Simulation summary

Calculations on Ba3Sc2Cu6In2O5 (Pmm2, #25) with r2SCAN yield a cell volume V (Z = 1) of 312.5 Å³ and a volume per atom of 17.36 Å³.